DFT results

We ran r2SCAN+D3(BJ) on neutral V_Li in a sheet of LiSnBr₃ (20-site supercell, all Δμ = 0 relative to the elemental phases) (remark: doubtful: it includes the strain energy of another functional's geometry) and found that its formation energy is 3.48 eV.

We ran r2SCAN meta-GGA on neutral V_Pd in YPd₂Ge₂ (space group #139) (Pd-rich limit) and found that its formation energy is 1.26 eV.

When neutral Y_Zn in YIrZn₄ (space group #216) (24-site supercell, all Δμ = 0 relative to the elemental phases) is calculated with SevenNet-l3i5 (machine-learned potential), the formation energy is 1.42 eV.

When neutral v_Mn in V₃MnGa₂C₂ (space group #156) (32-site supercell, all Δμ = 0 relative to the elemental phases) is calculated with MACE-MPA-0 (machine-learned potential), the formation energy is 2.02 eV.